Formula, Symmetry, Theory, Result
Sc2PtSn2, "C2/m, #12", r²SCAN, E above hull 88 meV per atom; cohesive energy 4.91 eV atom⁻¹; DOS(EF) 0.67 per eV per atom; bare linear specific-heat coefficient γb 7.90 mJ/(mol K²); ρ_calc 8.02 g/cm^3; ΔHf (incl. SOC) -0.849 eV atom⁻¹
LaCu7Zn5, "Imm2, #44", r²SCAN, E above hull 69 meV per atom; cohesive energy 3.09 eV atom⁻¹; DOS(EF) 0.38 per eV per atom; bare linear specific-heat coefficient γb 11.7 mJ/(mol K²); ρ_calc 8.12 g/cm^3
RhO, "P4_2/mmc, #131", r²SCAN, E above hull 71 meV per atom; cohesive energy 4.81 eV atom⁻¹; DOS(EF) 0.60 per eV per atom; bare linear specific-heat coefficient γb 2.82 mJ/(mol K²); ρ_calc 8.71 g/cm^3
Sr3Pt8In, "R3m, #160", r²SCAN, E above hull 13 meV per atom; cohesive energy 5.27 eV atom⁻¹; DOS(EF) 0.37 per eV per atom; bare linear specific-heat coefficient γb 10.4 mJ/(mol K²); ρ_calc 13.82 g/cm^3; ΔHf (incl. SOC) -0.792 eV atom⁻¹
U4Pd11Ga20, "C2/m, #12", r²SCAN, E above hull 10 meV per atom; cohesive energy 4.11 eV atom⁻¹; DOS(EF) 0.38 per eV per atom; bare linear specific-heat coefficient γb 31.5 mJ/(mol K²); ρ_calc 9.74 g/cm^3; ΔHf (incl. SOC) -0.565 eV atom⁻¹
Zr6NiPb2, P-62m, r²SCAN, E above hull 0.0 meV per atom; cohesive energy 5.28 eV atom⁻¹; DOS(EF) 0.86 per eV per atom; bare linear specific-heat coefficient γb 18.36 mJ/(mol K²); ρ_calc 8.53 g/cm^3; ΔHf (incl. SOC) -0.349 eV atom⁻¹
Cu2AuGeS4, "I-42m, #121", r²SCAN, E above hull 66 meV per atom; cohesive energy 3.66 eV atom⁻¹; DOS(EF) 0.69 per eV per atom; bare linear specific-heat coefficient γb 13.04 mJ/(mol K²); ρ_calc 5.69 g/cm^3; ΔHf (incl. SOC) -0.295 eV atom⁻¹
BaTi10S16, "P-1, #2", r²SCAN, E above hull 0.0 meV per atom; cohesive energy 5.27 eV atom⁻¹; DOS(EF) 0.38 per eV per atom; bare linear specific-heat coefficient γb 24.0 mJ/(mol K²); ρ_calc 3.57 g/cm^3
Ba2Ir2ZnSn3, Cm, r²SCAN, E above hull 40 meV per atom; cohesive energy 4.23 eV atom⁻¹; DOS(EF) 0.43 per eV per atom; bare linear specific-heat coefficient γb 8.08 mJ/(mol K²); ρ_calc 8.63 g/cm^3; ΔHf (incl. SOC) -0.528 eV atom⁻¹
Sc4MgIr2Zn, "R-3m, #166", r²SCAN, E above hull 27 meV per atom; cohesive energy 4.89 eV atom⁻¹; DOS(EF) 0.60 per eV per atom; bare linear specific-heat coefficient γb 11.36 mJ/(mol K²); ρ_calc 7.57 g/cm^3; ΔHf (incl. SOC) -0.695 eV atom⁻¹
TiAg2, "P6/mmm, #191", r²SCAN, E above hull 151 meV per atom; cohesive energy 3.36 eV atom⁻¹; DOS(EF) 0.76 per eV per atom; bare linear specific-heat coefficient γb 5.34 mJ/(mol K²); ρ_calc 8.62 g/cm^3
Mo8P5, "Pm, #6", r²SCAN, E above hull 31 meV per atom; cohesive energy 5.28 eV atom⁻¹; DOS(EF) 0.54 per eV per atom; bare linear specific-heat coefficient γb 16.4 mJ/(mol K²); ρ_calc 8.25 g/cm^3
Hf6RhIr5, "C2/m, #12", r²SCAN, E above hull 3 meV per atom; cohesive energy 7.64 eV atom⁻¹; DOS(EF) 0.36 per eV per atom; bare linear specific-heat coefficient γb 10.1 mJ/(mol K²); ρ_calc 16.59 g/cm^3; ΔHf (incl. SOC) -1.041 eV atom⁻¹
SrPt2In5, "Immm, #71", r²SCAN, E above hull 24 meV per atom; cohesive energy 3.78 eV atom⁻¹; DOS(EF) 0.27 per eV per atom; bare linear specific-heat coefficient γb 5.12 mJ/(mol K²); ρ_calc 9.25 g/cm^3; ΔHf (incl. SOC) -0.620 eV atom⁻¹
La2MgAs2, "P4/mbm, #127", r²SCAN+rVV10, E above hull 126 meV per atom; cohesive energy 4.62 eV atom⁻¹; DOS(EF) 0.12 per eV per atom; bare linear specific-heat coefficient γb 1.45 mJ/(mol K²); ρ_calc 5.81 g/cm^3
Cu2HgSnTe2S2, "C2, #5", r²SCAN+rVV10, E above hull 53 meV per atom; cohesive energy 3.21 eV atom⁻¹; DOS(EF) 0.003 per eV per atom; bare linear specific-heat coefficient γb 0.064 mJ/(mol K²); ρ_calc 6.33 g/cm^3; ΔHf (incl. SOC) -0.256 eV atom⁻¹
La2IrAgZn, "P2_1/m, #11", r²SCAN, E above hull 35 meV per atom; cohesive energy 4.39 eV atom⁻¹; DOS(EF) 0.59 per eV per atom; bare linear specific-heat coefficient γb 7.00 mJ/(mol K²); ρ_calc 8.63 g/cm^3; ΔHf (incl. SOC) -0.510 eV atom⁻¹
Y2PdCuGa4, "Amm2, #38", r²SCAN, E above hull 12 meV per atom; cohesive energy 4.16 eV atom⁻¹; DOS(EF) 0.26 per eV per atom; bare linear specific-heat coefficient γb 4.96 mJ/(mol K²); ρ_calc 7.26 g/cm^3
Ba2Au6AlSi, Immm, r²SCAN, E above hull 72 meV per atom; cohesive energy 3.88 eV atom⁻¹; DOS(EF) 0.30 per eV per atom; bare linear specific-heat coefficient γb 7.0 mJ/(mol K²); ρ_calc 10.24 g/cm^3; ΔHf (incl. SOC) -0.581 eV atom⁻¹
AuSn2Sb2, "Pbam, #55", r²SCAN+rVV10, E above hull 134 meV per atom; cohesive energy 3.21 eV atom⁻¹; DOS(EF) 0.43 per eV per atom; bare linear specific-heat coefficient γb 5.10 mJ/(mol K²); ρ_calc 8.66 g/cm^3; ΔHf (incl. SOC) 0.057 eV atom⁻¹
CrPd6In, "P4/mmm, #123", r²SCAN, E above hull 18 meV per atom; cohesive energy 4.12 eV atom⁻¹; DOS(EF) 0.90 per eV per atom; bare linear specific-heat coefficient γb 16.88 mJ/(mol K²); ρ_calc 10.88 g/cm^3
Chevrel-phase NdMo6S8, -, r²SCAN, E above hull 0.0 meV per atom; DOS(EF) 0.40 per eV per atom; bare linear specific-heat coefficient γb 14.0 mJ/(mol K²); ρ_calc 5.82 g/cm^3
antiperovskite Co3ZnN, -, r²SCAN, E above hull 0.0 meV per atom; cohesive energy 4.14 eV atom⁻¹; DOS(EF) 0.50 per eV per atom; bare linear specific-heat coefficient γb 5.85 mJ/(mol K²); ρ_calc 8.27 g/cm^3
Ga5Al, "I4/mcm, #140", r²SCAN, E above hull 108 meV per atom; cohesive energy 2.86 eV atom⁻¹; DOS(EF) 0.36 per eV per atom; bare linear specific-heat coefficient γb 5.16 mJ/(mol K²); ρ_calc 5.68 g/cm^3
La5AuIn4, "P4/mmm, #123", r²SCAN, E above hull 34 meV per atom; cohesive energy 3.94 eV atom⁻¹; DOS(EF) 0.73 per eV per atom; bare linear specific-heat coefficient γb 17.3 mJ/(mol K²); ρ_calc 7.46 g/cm^3; ΔHf (incl. SOC) -0.681 eV atom⁻¹
Sr3Rh, "Cmcm, #63", r²SCAN+rVV10, E above hull 11 meV per atom; cohesive energy 3.06 eV atom⁻¹; DOS(EF) 0.63 per eV per atom; bare linear specific-heat coefficient γb 5.96 mJ/(mol K²); ρ_calc 4.15 g/cm^3
Sc3Zr, Imm2, r²SCAN, E above hull 19 meV per atom; cohesive energy 4.43 eV atom⁻¹; DOS(EF) 1.09 per eV per atom; bare linear specific-heat coefficient γb 10.24 mJ/(mol K²); ρ_calc 3.86 g/cm^3
V2Ru2Ga, Cmcm, r²SCAN, E above hull 79 meV per atom; cohesive energy 5.36 eV atom⁻¹; DOS(EF) 0.37 per eV per atom; bare linear specific-heat coefficient γb 4.40 mJ/(mol K²); ρ_calc 9.27 g/cm^3
SrLaRh2N2, "P-4m2, #115", r²SCAN, E above hull 0.0 meV per atom; cohesive energy 5.22 eV atom⁻¹; DOS(EF) 0.32 per eV per atom; bare linear specific-heat coefficient γb 4.62 mJ/(mol K²); ρ_calc 6.99 g/cm^3
V3W3Sn2, "R32, #155", r²SCAN, E above hull 145 meV per atom; cohesive energy 5.52 eV atom⁻¹; DOS(EF) 0.44 per eV per atom; bare linear specific-heat coefficient γb 8.32 mJ/(mol K²); ρ_calc 12.4 g/cm^3; ΔHf (incl. SOC) 0.047 eV atom⁻¹
Sr2PdPt3In4, "P-4m2, #115", r²SCAN, E above hull 7 meV per atom; cohesive energy 4.22 eV atom⁻¹; DOS(EF) 0.47 per eV per atom; bare linear specific-heat coefficient γb 11.1 mJ/(mol K²); ρ_calc 9.40 g/cm^3; ΔHf (incl. SOC) -0.764 eV atom⁻¹
IrCu2Al4, Cmmm, r²SCAN, E above hull 0.0 meV per atom; cohesive energy 4.71 eV atom⁻¹; DOS(EF) 0.23 per eV per atom; bare linear specific-heat coefficient γb 3.85 mJ/(mol K²); ρ_calc 7.07 g/cm^3; ΔHf (incl. SOC) -0.523 eV atom⁻¹